DFT results

r²SCAN with HSE06 band edges predicts that a magnesium substitutional on beryllium in bromellite (beryllium oxide) (in the growth limit that most favours this defect) (remark: further charges may be stable) has a formation energy in the 0 charge state with the Fermi level at the valence band maximum of 1.33 eV, a formation energy in the -1 charge state with the Fermi level at the valence band maximum of 10.75 eV and a formation energy in the -2 charge state with the Fermi level at the valence band maximum of 20.10 eV.
r²SCAN with HSE06 band edges gives a hydrogen interstitial defect in trigonal BaGe4O9 (barium tetragermanate) (#150) (in the growth limit that most favours this defect) (remark: The perfect crystal gains by a distortion that a defect or a carrier set off in another calculation, so it is probably unstable at 0 K, and these numbers are for the undistorted form) a formation energy in the +1 charge state with the Fermi level at the valence band maximum of -2.37 eV and a formation energy in the -1 charge state with the Fermi level at the valence band maximum of 6.00 eV.
r²SCAN+rVV10 with HSE06 band edges gives a sulfur monovacancy in niobium trisulfide-I (2i site, fractional coordinates 0.38, 0.38, 0.19, growth regime where this defect forms most readily) a formation energy in the +1 charge state with the Fermi level at the valence band maximum of 0.33 eV and a formation energy in the 0 charge state with the Fermi level at the valence band maximum of 0.70 eV.
r²SCAN with HSE06 band edges predicts that an arsenic monovacancy in monoclinic ZnGeAsP (#9) (in the growth limit that most favours this defect) (remark: further charges may be stable) has a formation energy in the +1 charge state with the Fermi level at the valence band maximum of 2.06 eV, a formation energy in the 0 charge state with the Fermi level at the valence band maximum of 1.85 eV and a formation energy in the -1 charge state with the Fermi level at the valence band maximum of 2.45 eV.